Simulation summary

| Formula | Symmetry | Functional | Result |
|---|---|---|---|
| Cu2CdI3Br | Cm | r2SCAN+rVV10 | volume of the unit cell 432.7 Å³; number of formula units Z 2 |
| CoAuCu2Sn4 | P3m1, no. 156 | SevenNet-l3i5 (machine-learned potential) | volume of the unit cell 156.8 Å³; number of atoms in the cell 8 |
| RbBF4 | Cmcm, no. 63 | PBEsol | volume of the unit cell (24 atoms) 436.1 Å³ |
| La5P4S | I4/mmm, no. 139 | SevenNet-0 (machine-learned potential) | volume of the unit cell (20 atoms) 545.0 Å³ |
| TaNbWMo | P4mm, no. 99 | optB88-vdW | volume of the unit cell (4 atoms) 67.64 Å³; volume per atom 16.91 Å³ |
| Au2Nb3S6Te | P-62m, no. 189 | PBEsol | volume of the unit cell (12 atoms) 222.3 Å³ |
| Sn2Si3Ge5 | R3m | PET-OMAD-S (machine-learned potential) | volume of the unit cell (hexagonal axes, 30 atoms) 719.5 Å³; volume per atom 23.98 Å³ |
| Cs2AgBaBr5 | Cmc21 | r2SCAN+rVV10 | volume of the unit cell 1372 Å³; number of formula units Z 4; volume per atom 38.10 Å³ |
| ZnSnO3 | Amm2 | rigid-ion Morse (force field) | volume of the unit cell 165.8 Å³; number of formula units Z 2 |
| Cu6PS5Br | R3c, no. 161 | r2SCAN | volume of the unit cell (hexagonal axes) 1347 Å³; number of atoms in the cell 78 |
| Tl2CS | R-3m | PET-MAD-S 1.6 (machine-learned potential) | volume of the unit cell (hexagonal axes) 231.4 Å³; number of formula units Z 3 |
| Rb2TeO4 | I-42m, no. 121 | r2SCAN | volume of the unit cell (14 atoms) 413.6 Å³ |
| VCo6Ge6 | P6/mmm, no. 191 | PET-OMat-S (machine-learned potential) | volume of the unit cell 167.7 Å³; number of atoms in the cell 13; volume per atom 12.90 Å³ |
| PbCd3Se4 | I-42m, no. 121 | MS1 | volume of the unit cell (16 atoms) 506.9 Å³ |
| MgMnVTe3 | Pmmn, no. 59 | r2SCAN | volume of the unit cell 591.8 Å³; number of atoms in the cell 24; volume per atom 24.66 Å³ |
| PtSe2 | C2/m, no. 12 | rev-vdW-DF2 | volume of the unit cell 267.9 Å³; number of atoms in the cell 12; volume per atom 22.33 Å³ |
| HgSnZn2Te4 | I-4, no. 82 | HSE06 | volume of the unit cell 550.3 Å³; number of atoms in the cell 16 |
| Li2Nb8Rh7Pt2 | I4/mmm, no. 139 | r2SCAN+rVV10 | volume of the unit cell (38 atoms) 583.3 Å³; volume per atom 15.35 Å³ |
| Al4AsSb3 | P3m1 | PET-OMAD-S (machine-learned potential) | volume of the unit cell (8 atoms) 220.0 Å³ |
| Sc4Ir3 | R-3m, no. 166 | SOGGA11 | volume of the unit cell (hexagonal axes, 21 atoms) 402.0 Å³ |
| Dy4Ni2InGe4 | C2/m | PBE | volume of the unit cell 439.6 Å³; number of formula units Z 2 |
| hexagonal FeGe | - | r2SCAN | volume of the unit cell (6 atoms) 88.51 Å³ |
| Hg2SeTe | P-4m2, no. 115 | LDA | volume of the unit cell (4 atoms) 122.3 Å³ |
| LaBiGa2O6 | Cmc21, no. 36 | r2SCAN | volume of the unit cell (40 atoms) 474.4 Å³ |
| Pt5HgZn4 | Cmcm, no. 63 | r2SCAN | volume of the unit cell 599.6 Å³; number of atoms in the cell 40; volume per atom 14.99 Å³ |
| CoPt2Ni | P4/mmm, no. 123 | LDA | volume of the unit cell 50.49 Å³; number of formula units Z 1 |
| CrBiO4 | C2/c | r2SCAN | volume of the unit cell (24 atoms) 302.5 Å³; volume per atom 12.60 Å³ |
| LiLaTe2 | R-3m, no. 166 | PBEsol+D3 | volume of the unit cell (hexagonal axes) 355.2 Å³; number of formula units Z 3 |
| hexagonal Na3P | - | r2SCAN+rVV10 | volume of the unit cell 181.4 Å³; number of atoms in the cell 8 |
| C6Cl2N2S4 | P21/c, no. 14 | r2SCAN+D3(BJ) | volume of the unit cell (Z = 2) 466.0 Å³ |
| 2H-WSe2 | - | PBE+D3(BJ) | volume of the unit cell (Z = 2) 119.1 Å³ |
| KNaCl2 | R-3m, no. 166 | PET-OMAD-S (machine-learned potential) | volume of the unit cell (hexagonal axes, 12 atoms) 312.0 Å³; volume per atom 26.00 Å³ |